* AlMnNiRh (space group Pmmm): r²SCAN electronic DOS in a window of about ±0.2 eV centered on the Fermi energy 0.321 states/eV per atom, Fermi velocity averaged over the Fermi surface 5.023 10⁵ m/s, near-EF spin polarization 38.32 %, largest local spin magnetic moment μ_spin 3.849 μB, atomic orbital magnetic moment (most magnetic element) 0.009 μB
* Ge4Ir2Ni, (001) thin film, about 11 Å thick, orientation given in the ordered crystal's axes, with platinum in place of the outermost iridium: LDA electronic DOS in a window of about ±0.2 eV centered on the Fermi energy 0.422 states/eV per atom
* 1T-S2Ta, +1% [11-20] uniaxial strain: OFR2 electronic DOS in a window of about ±0.2 eV centered on the Fermi energy 0.539 states/eV per atom, Fermi velocity averaged over the Fermi surface 4.998 10⁵ m/s
* Ba3Ga4Si2 (space group C2/m): v2-sregTM electronic DOS in a window of about ±0.2 eV centered on the Fermi energy 0.465 states/eV per atom
* TaNi7 (space group Fm-3m), +3% uniaxial strain along [110]: LDA electronic DOS in a window of about ±0.2 eV centered on the Fermi energy 1.359 states/eV per atom, largest local spin magnetic moment μ_spin 0.000 μB
* WZr2 (space group C2/m), at the lattice parameters of Ti2W: HSE06 electronic DOS in a window of about ±0.2 eV centered on the Fermi energy 0.865 states/eV per atom
* Al2PtRh (space group Cmmm), at the lattice parameters of RhNiAl2: HSE06 (remark: doubtful: it relaxed to a cell whose proportions differ from the given one's by over 8%) electronic DOS in a window of about ±0.2 eV centered on the Fermi energy 0.242 states/eV per atom, Fermi velocity averaged over the Fermi surface 9.073 10⁵ m/s
* RuW (space group Pmma): BLYP electronic DOS in a window of about ±0.2 eV centered on the Fermi energy 1.044 states/eV per atom, Fermi velocity averaged over the Fermi surface 3.917 10⁵ m/s
* HfPt3 (space group Pm-3m), at the lattice parameters of TiPt3: PBEsol electronic DOS in a window of about ±0.2 eV centered on the Fermi energy 0.066 states/eV per atom, orientationally averaged unscreened plasma frequency 2.291 eV, direction-averaged ρλ 83.09 10⁻¹⁶ Ω m²
* BaGd2O3 (space group P-3m1): HSE06 (remark: not the ground state) electronic DOS in a window of about ±0.2 eV centered on the Fermi energy 0.242 states/eV per atom, near-EF spin polarization -10.52 %, largest local spin magnetic moment μ_spin 6.945 μB
* Ca2La4Sn2CN (space group I4/mmm): HISS electronic DOS in a window of about ±0.2 eV centered on the Fermi energy 0.254 states/eV per atom
* ordered In0.5Al0.5As0.5Sb0.5 (space group P21/m): mBEEF electronic DOS in a window of about ±0.2 eV centered on the Fermi energy 0.335 states/eV per atom
* NbTiFe (space group Imma): rMS-RPBEl (remark: doubtful: it relaxed to a cell whose proportions differ from the given one's by over 8%) electronic DOS in a window of about ±0.2 eV centered on the Fermi energy 0.839 states/eV per atom, near-EF spin polarization 6.25 %, largest local spin magnetic moment μ_spin 0.939 μB
* Heusler AlNbRu2, +1.5% isotropic strain within the (001) plane: LDA electronic DOS in a window of about ±0.2 eV centered on the Fermi energy 0.086 states/eV per atom, total energy per atom referenced to zero strain 8.915 meV/atom, avg. in-plane stress (+ = tension) 7.005 GPa
* Sc6Sn2O (space group P-3m1), (0001) surface, 15.3 Å film: HSE06 electronic DOS in a window of about ±0.2 eV centered on the Fermi energy 0.778 states/eV per atom
* (110)-oriented AuSn4 surface (space group I41/a), 4.4-Å-thick slab: optB86b-vdW (remark: doubtful) electronic DOS in a window of about ±0.2 eV centered on the Fermi energy 0.311 states/eV per atom
* ordered Sr0.5Ca0.5Ag (space group P4/mmm): r²SCAN electronic DOS in a window of about ±0.2 eV centered on the Fermi energy 0.736 states/eV per atom, orientationally averaged unscreened plasma frequency 5.657 eV, ħω_p,ab 5.624 eV, Drude plasma energy ħω_p along the c axis 5.721 eV, direction-averaged ρλ 11.25 10⁻¹⁶ Ω m², in-plane ρλ product 11.19 10⁻¹⁶ Ω m²
* Al3Ca2Ir2 (space group C2/m): N12 electronic DOS in a window of about ±0.2 eV centered on the Fermi energy 0.474 states/eV per atom
* Al2B2Ru3 (space group Cmmm): vdW-DF3-opt2 electronic DOS in a window of about ±0.2 eV centered on the Fermi energy 0.401 states/eV per atom
* AlCaF6 (space group Fm-3m): LDA electronic DOS in a window of about ±0.2 eV centered on the Fermi energy 1.274 states/eV per atom
* (010)-oriented Al4IrRh surface (space group C2/m), 3.6-Å-thick slab: HSE06 (remark: doubtful) electronic DOS in a window of about ±0.2 eV centered on the Fermi energy 0.255 states/eV per atom
* (001)-oriented Cr2Rh3 surface (space group I4/mmm), 9.1-Å-thick slab: r²SCAN electronic DOS in a window of about ±0.2 eV centered on the Fermi energy 1.139 states/eV per atom
* Hg2PtZn3 (space group P4/mmm): SG4 electronic DOS in a window of about ±0.2 eV centered on the Fermi energy 0.283 states/eV per atom
* PdRu (space group P-3m1): r²SCAN+SOC electronic DOS in a window of about ±0.2 eV centered on the Fermi energy 1.271 states/eV per atom
* Ag2AuIn (space group P4/mmm): PBEsol electronic DOS in a window of about ±0.2 eV centered on the Fermi energy 0.287 states/eV per atom, Fermi velocity averaged over the Fermi surface 12.04 10⁵ m/s, VRH shear modulus G 24.92 GPa, Young's modulus E in the Hill approximation 69.70 GPa, second-order elastic constant C11 136.8 GPa, second-order elastic constant C12 122.4 GPa
* (110)-oriented Ta2Te4Ti surface (space group C2/m), 10.4-Å-thick slab: PBEsol electronic DOS in a window of about ±0.2 eV centered on the Fermi energy 0.610 states/eV per atom, near-EF spin polarization 6.92 %, largest local spin magnetic moment μ_spin 0.739 μB
* MoNiRuW (space group Pmm2), +1.6% [010] uniaxial strain: r²SCAN electronic DOS in a window of about ±0.2 eV centered on the Fermi energy 0.939 states/eV per atom, Fermi velocity averaged over the Fermi surface 3.588 10⁵ m/s, total energy per atom referenced to zero strain 3.865 meV/atom, uniaxial stress (tension positive) 5.663 GPa
* Ti4O (space group Pm-3m): TASK electronic DOS in a window of about ±0.2 eV centered on the Fermi energy 0.649 states/eV per atom
* BaCa (space group P4/nmm), (100) surface, 7.0 Å film: HSE12s electronic DOS in a window of about ±0.2 eV centered on the Fermi energy 1.145 states/eV per atom
* C4MoTi2V (space group C2/m): optB88-vdW electronic DOS in a window of about ±0.2 eV centered on the Fermi energy 0.416 states/eV per atom
* MoNb2Pt (space group P4/mmm): r²SCAN electronic DOS in a window of about ±0.2 eV centered on the Fermi energy 0.870 states/eV per atom, Fermi velocity averaged over the Fermi surface 4.100 10⁵ m/s
* Ta3Ti2W3 (space group Immm), +1.6% [001] uniaxial strain: r²SCAN electronic DOS in a window of about ±0.2 eV centered on the Fermi energy 0.965 states/eV per atom, total energy per atom referenced to zero strain 2.543 meV/atom, uniaxial stress (tension positive) 3.082 GPa